Computed values

| Crystal | Space group | experimental value | Functional | Result |
|---|---|---|---|---|
| BiSr4PO | I4mm, #107 | - | r2SCAN+rVV10 | energy above hull (E_hull) 3 meV atom⁻¹; cohesive energy per atom 4.16 eV per atom; crystal density 4.96 g/cc; E_form (SOC) -1.762 eV per atom |
| NbF4 (niobium tetrafluoride) | I4/mmm, #139 | density = 4.01 g/cm³ (tetragonal, 298 K) | r2SCAN+rVV10 | energy above hull (E_hull) 21 meV atom⁻¹; cohesive energy per atom 5.31 eV per atom; crystal density 4.29 g/cc |
| TiSn2V3(PO4)6 | P1 | - | r2SCAN+U | energy above hull (E_hull) 30 meV atom⁻¹; crystal density 3.54 g/cc; E_form (SOC) -2.485 eV per atom |
| half-Heusler ZrNiSn | F-43m | density = 7.81 g/cm³ (MgAgAs type, X-ray density, X-ray powder diffraction) | r2SCAN meta-GGA | energy above hull (E_hull) 0.0 meV atom⁻¹; cohesive energy per atom 5.29 eV per atom; crystal density 7.81 g/cc; E_form (SOC) -0.754 eV per atom |
| NbO2 | I41/a | NbO2 (tetragonal, I41/a): cohesive energy = 6.9272 eV per atom (0 K), density = 5.9 g/cm³ (theoretical density) | r2SCAN meta-GGA | energy above hull (E_hull) 0.0 meV atom⁻¹; cohesive energy per atom 6.83 eV per atom; crystal density 5.90 g/cc |
| ZnRb2SbH | P21/m, #11 | - | r2SCAN+rVV10 | energy above hull (E_hull) 26 meV atom⁻¹; cohesive energy per atom 2.12 eV per atom; crystal density 3.80 g/cc; E_form (SOC) -0.430 eV per atom |
| PaSbS4 | C2/m, #12 | - | r2SCAN+rVV10 | energy above hull (E_hull) 57 meV atom⁻¹; cohesive energy per atom 4.77 eV per atom; crystal density 5.02 g/cc; E_form (SOC) -1.118 eV per atom |
| LiCdIn2Br5 | Cmc21 | - | r2SCAN+rVV10 | energy above hull (E_hull) 25 meV atom⁻¹; cohesive energy per atom 2.78 eV per atom; crystal density 4.73 g/cc |